ScLiZnAl (F4̄3m, cubic) by DFT-PBEsol -> E_form -0.31 eV per atom
Co₂CuPtIr₂Si₆ (Pm, monoclinic) by DFT-r2SCAN (remark: doubtful: the cells may differ in a second way, such as a distortion that only some of them made, so their differences needn't come from the stated change) -> DOS within ~0.4 eV of E_F 0.339 states/eV per atom